{"compound": "KNaV2O6", "space_group": "C2/c, monoclinic", "method": "PBE", "unit cell volume [Å³]": 632.0, "number of atoms in the cell": 40}
{"compound": "CoNi3Pt2", "space_group": "C2/m", "method": "r2SCAN", "unit cell volume (Z = 4) [Å³]": 301.2}
{"compound": "Mo3SiGe5", "space_group": "C2, monoclinic", "method": "PBEsol", "unit cell volume (Z = 2) [Å³]": 262.1}
{"compound": "Nb2AsP", "space_group": "Pc", "method": "PBE", "unit cell volume (8 atoms) [Å³]": 134.9}
{"compound": "NiHf2O5", "space_group": "Cmcm, orthorhombic", "method": "r2SCAN+U", "unit cell volume (Z = 4) [Å³]": 420.8}
{"compound": "eta′-Cu6Sn5", "method": "r2SCAN", "unit cell volume (Z = 4) [Å³]": 777.3}
{"compound": "CoCu8", "space_group": "I4/mmm, tetragonal", "method": "PBEsol", "unit cell volume (18 atoms) [Å³]": 201.6}
{"compound": "Ru3Co", "space_group": "P6_3/mmc, hexagonal", "method": "PBEsol", "unit cell volume [Å³]": 99.92, "number of atoms in the cell": 8}
{"compound": "Cu2O", "space_group": "Pn-3m", "method": "PBEsol", "unit cell volume (Z = 2) [Å³]": 75.24, "volume per atom [Å³]": 12.54}
{"compound": "Sr2CuTe2F2", "space_group": "P-4m2, tetragonal", "method": "r2SCAN", "unit cell volume [Å³]": 162.3, "number of formula units Z": 1}
{"compound": "Zr2SnO5", "space_group": "P-1", "method": "r2SCAN", "unit cell volume [Å³]": 642.7, "number of atoms in the cell": 48}
{"compound": "Al2Co", "space_group": "P4/mmm, tetragonal", "method": "HISS", "unit cell volume (3 atoms) [Å³]": 42.57, "volume per atom [Å³]": 14.19}
{"compound": "HgYOSe", "space_group": "C2", "method": "LDA", "unit cell volume [Å³]": 315.6, "number of formula units Z": 4}
{"compound": "ReWCr10", "space_group": "P-1", "method": "PET-OMat-S (machine-learned potential)", "unit cell volume (12 atoms) [Å³]": 147.9, "volume per atom [Å³]": 12.32}
{"compound": "Ta4Ir", "space_group": "I4/m", "method": "r2SCAN", "unit cell volume [Å³]": 171.0, "number of atoms in the cell": 10}
{"compound": "alpha-PbF2", "method": "optB88-vdW", "unit cell volume [Å³]": 194.1, "number of atoms in the cell": 12}
{"compound": "HgO", "space_group": "F-43m, cubic", "method": "PBEsol", "unit cell volume (8 atoms) [Å³]": 141.8}
{"compound": "S", "space_group": "P3_221, trigonal", "method": "vdW-DF3-opt1", "unit cell volume (3 atoms) [Å³]": 68.72}
{"compound": "YTaO4", "space_group": "P-4m2", "method": "PW91", "unit cell volume [Å³]": 69.94, "number of formula units Z": 1}
{"compound": "LaGa3O3", "space_group": "P1", "method": "r2SCAN", "unit cell volume (Z = 11) [Å³]": 1093}
{"compound": "Y2Al", "space_group": "Pnma, orthorhombic", "method": "r2SCAN", "unit cell volume [Å³]": 320.9, "number of formula units Z": 4, "volume per atom [Å³]": 26.74}
{"compound": "Na7SbO6", "space_group": "R3, rhombohedral", "method": "MACE-MPA-0 (machine-learned potential)", "unit cell volume (hexagonal axes) [Å³]": 571.3, "number of atoms in the cell": 42}
{"compound": "Ba4TiBi4", "space_group": "P-42_1c, tetragonal", "method": "r2SCAN+rVV10", "unit cell volume (18 atoms) [Å³]": 769.9}
{"compound": "Mg2HgSe3", "space_group": "Cc, monoclinic", "method": "r2SCAN+rVV10", "unit cell volume (Z = 4) [Å³]": 646.6}
{"compound": "NaPaNpSe4", "space_group": "Imma, orthorhombic", "method": "r2SCAN+rVV10", "unit cell volume [Å³]": 890.7, "number of formula units Z": 4, "volume per atom [Å³]": 31.81}
{"compound": "In5CP3N", "space_group": "Cm, monoclinic", "method": "PBEsol", "unit cell volume [Å³]": 354.8, "number of formula units Z": 2, "volume per atom [Å³]": 17.74}
{"compound": "beta-Cu2HgI4", "space_group": "I-42m, tetragonal", "method": "LDA", "unit cell volume [Å³]": 419.2, "number of formula units Z": 2}
{"compound": "Mg2Pt6B", "space_group": "Fm-3m, cubic", "method": "PBEsol", "unit cell volume [Å³]": 520.8, "number of atoms in the cell": 36}
{"compound": "CsRbSrSe2O8", "space_group": "R3m", "method": "r2SCAN", "unit cell volume (hexagonal axes) [Å³]": 667.8, "number of atoms in the cell": 39}
{"compound": "NbTaV", "space_group": "Imma, orthorhombic", "method": "MACE-MPA-0 (machine-learned potential)", "unit cell volume (12 atoms) [Å³]": 205.4}
{"compound": "AuSiAs", "space_group": "R3m, rhombohedral", "method": "r2SCAN", "unit cell volume (hexagonal axes) [Å³]": 203.8, "number of atoms in the cell": 9}
{"compound": "FeB4", "space_group": "P63/mmc", "method": "r2SCAN", "unit cell volume [Å³]": 71.57, "number of atoms in the cell": 10}